Compound  Symmetry  Case  Theory  Remark  Result
rhombohedral ZnIn$_2$SiO$_6$  R3  -  rVV10  doubtful: it includes the strain energy of another functional's geometry  energy of formation -1.92 eV per atom
TiNb4MoSn2  Pm  -  r2SCAN  -  bulk modulus 170 GPa
cubic IrNi$_7$  Fm-3m  -  HSE06  -  lowest optical phonon at the zone centre (negative if imaginary) 103.2 cm⁻¹
orthorhombic CsCuUSe$_3$  Cmcm  -  r²SCAN+rVV10  -  electrons per atom (filled shells, Cs 5p) 6.0; band centre from the valence band top (filled shells, Cs 5p) -8.75 eV; electrons per atom (filled shells, Cu 3d) 9.7; band centre from the valence band top (filled shells, Cu 3d) -2.28 eV; electrons per atom (filled shells, U 6d) 2.4; electrons per atom (filled shells, U 5f) 2.9
Ti4TaC4  C2/m  spin-orbit: if heavy  derived from the Boltzmann equation for a metal (on r²SCAN's electron-phonon coupling, with PBEsol's spin-orbit correction)  -  product of density and phonon-limited resistivity at 300 K 144.1 μΩ cm g/cm³
orthorhombic MgGaF$_5$  C222$_1$  Ga antisite on the Mg site  r²SCAN with HSE06 band edges  -  zero phonon line (hole capture at charge -1) 6.85 eV; relaxation energy (hole capture at charge -1) 1.80 eV; mean phonon energy (hole capture at charge -1) 53 meV; lower bound on the Huang Rhys factor (hole capture at charge -1) 34.0; classical barrier to nonradiative capture (hole capture at charge -1) 3.53 eV; emission peak if radiative (hole capture at charge -1) 5.04 eV
trigonal TiV$_3$C$_2$P$_2$  P3m1  Se dopant on a P site (next to 3 Ti and 3 V), on 1 of 8 sublattice sites  TM  -  density of states within about 0.4 eV of the Fermi level 0.415 states/eV per atom
enargite-type copper thiophosphate  -  -  PBE0  -  calculated least direct gap 3.23 eV
monoclinic BaNpO$_2$(PO$_4$)·H$_2$O  P2$_1$/c  -  r2SCAN  -  hole mass (along b) 45 m_e
orthorhombic Au$_2$Be$_3$(010) surface  Cmcm  -  r2SCAN  -  work function 5.05 eV
rhombohedral LiScS$_2$  R-3m  -  r2SCAN  -  lattice thermal conductivity in its best direction at 300 K by the Boltzmann equation in r2SCAN 6.82 W/(m K)
benitoite-type KMgP$_3$O$_9$  -  O vacancy, Wyckoff 12l, (x, y, z) = (0.07, 0.41, 0.12), allowed chemical potentials minimizing the defect's ΔH$_f$  r²SCAN with HSE06 band edges  further charges may be stable  formation energy with Fermi level at valence band top (charge +2) -1.95 eV; formation energy with Fermi level at valence band top (charge +1) -0.60 eV; formation energy with Fermi level at valence band top (charge 0) 1.11 eV
orthorhombic TiCrSi$_4$  F222  -  r2SCAN  -  shear modulus 123 GPa; Young's modulus 283 GPa
GaS2BrO8  C2/m  -  r2SCAN  -  volume 14.8 Å³ per atom
orthorhombic In$_2$AlN$_3$  Cmc2$_1$  -  r2SCAN  -  energy above hull 12 meV/atom; cohesive energy 4.39 eV/atom; density 6.08 g/cm³
tetragonal vanadyl phosphate  P4/n  -  r²SCAN+rVV10  -  mean electron mass 3.10 electron masses